{"formula": "Mn₁₂Th₂P₇", "sg": "P6̄", "xc": "r²SCAN", "compression modulus [GPa]": 95}
{"formula": "CuBa₂AsO", "sg": "P2₁/m", "xc": "r2SCAN+rVV10", "1D u_rms(Ba) at 298 K [angstrom]": 0.098, "1D u_rms(Cu) at 298 K [angstrom]": 0.101, "1D u_rms(As) at 298 K [angstrom]": 0.095, "1D u_rms(O) at 298 K [angstrom]": 0.113}
{"formula": "VTe₂", "sg": "P3̄m1", "xc": "rVV10", "magnetization M [Bohr magnetons per atom]": 0.40}
{"formula": "Cu4PtO5", "sg": "P2/m", "case": "at 300 K", "xc": "r²SCAN", "lattice thermal conductivity [W m-1 K-1]": 32, "isotopically pure κph [W m-1 K-1]": 33, "polycrystalline lattice thermal conductivity (100 nm grain size) [W m-1 K-1]": 16, "thermal diffusivity due to phonons [mm²/s]": 11, "ρc_v [MJ/(m³ K)]": 2.91, "heat-capacity-weighted phonon–phonon linewidth in per cent of frequency": 0.80}
{"formula": "F4̄3m aluminum antimonide (110) on a R3m germanium telluride (112̄0) substrate", "xc": "r2SCAN+rVV10 with HSE06 band edges", "conduction-band offset (AlSb minus GeTe) [eV]": 0.547}
{"formula": "TaAlBa₂O₆", "sg": "Fm3̄m", "case": "uniaxially strained by +1% along [001]", "xc": "HSE06+BSE", "binding energy of the lowest zero-momentum exciton [eV]": 0.723, "n at 589 nm including e–h interaction": 2.246}
{"formula": "CuPdSrAs₂", "sg": "P4/nmm", "xc": "r²SCAN", "mean Bader atomic volume of strontium [Å³]": 17.9, "mean Bader atomic volume of palladium [Å³]": 19.5, "mean Bader atomic volume of copper [Å³]": 14.4, "mean Bader atomic volume of arsenic [Å³]": 22.2}
{"formula": "Au₃La₃SbP₂H₃", "sg": "R3", "case": "keeping the La₃Au₃SbAs₂H₃ lattice", "xc": "HSE", "remark": "without LO-TO splitting", "maximum zone-center phonon frequency (no LO-TO splitting) [1/cm]": 1252}
{"formula": "Au₄YLa", "sg": "C2/m", "xc": "r²SCAN", "electric field gradient Vzz at La [×10²¹ V/m²]": -3.72, "La-site field-gradient asymmetry parameter": 0.92, "magnitude of the La quadrupole coupling constant [MHz]": 18.5, "frequency of the uppermost La NQR line [MHz]": 3.61, "electric field gradient Vzz at Y [×10²¹ V/m²]": 1.61, "Y-site field-gradient asymmetry parameter": 0.62}
{"formula": "PtCrTe4", "sg": "P2/m", "xc": "r2SCAN+rVV10", "Fermi-level DOS projected onto Pt 5d orbitals (per eV per Pt atom)": 0.12, "Fermi-level DOS projected onto Cr 3d orbitals (per eV per Cr atom)": 0.17, "Fermi-level DOS projected onto Te 5s orbitals (per eV per Te atom)": 0.009, "Fermi-level DOS projected onto Te 5p orbitals (per eV per Te atom)": 0.38}
{"formula": "ScCuBaSe₃", "sg": "Cmcm", "xc": "r²SCAN", "vibrational contribution to the free energy at 50 K [meV per atom]": 24, "vibrational contribution to the free energy at 100 K [meV per atom]": 19, "vibrational contribution to the free energy at 200 K [meV per atom]": -5, "vibrational contribution to the free energy at 298 K [meV per atom]": -40, "vibrational contribution to the free energy at 600 K [meV per atom]": -191, "vibrational contribution to the free energy at 1000 K [meV per atom]": -451}
{"formula": "GaAg₂BSe₄", "sg": "I4̄", "xc": "HSE", "calculated minimum direct energy gap [eV]": 1.94, "calculated band gap in the presence of spin-orbit coupling [eV]": 1.92}
{"formula": "ZrS₂O₈", "sg": "Pnma", "xc": "r2SCAN+rVV10", "compression modulus [GPa]": 90}
{"formula": "Cr₂FeCuO₇", "sg": "P1", "xc": "r2SCAN+U", "energy above hull (E_hull) [meV per atom]": 91, "calculated density [g/cm^3]": 4.31}
{"formula": "MgPd3Ag", "sg": "C2/c", "xc": "r²SCAN", "first-neighbor distance r(Mg–Pd) [angstrom]": 2.75, "first-neighbor distance r(Pd–Ag) [angstrom]": 2.76}
{"formula": "CuIn₂Co", "sg": "P4/mmm", "xc": "SCAN", "remark": "not the ground state; doubtful: it includes the strain energy of another functional's geometry", "ΔEf [eV/atom]": 0.12}